compound & space group & method & result \\
\hline
TiFeP & Pnma & r2SCAN+SOC & Ti orbital moment for magnetization along the b axis 0.000 Bohr magnetons; orbital magnetic moment of titanium with spins along the a axis -0.004 Bohr magnetons \\
MoCrNiIr & Pmmm & r2SCAN+SOC & orbital magnetic moment of nickel with spins along the a axis 0.024 Bohr magnetons \\
HfFe4Rh & F-43m & r2SCAN+SOC & orbital magnetic moment of hafnium with spins along the a axis -0.032 Bohr magnetons; orbital magnetic moment of iron with spins along the a axis 0.049 Bohr magnetons; orbital magnetic moment of rhodium with spins along the a axis 0.094 Bohr magnetons \\
cubic TiCrIrGa & F-43m & r2SCAN+SOC & m_orb(Ir) for M ∥ [110] 0.012 Bohr magnetons \\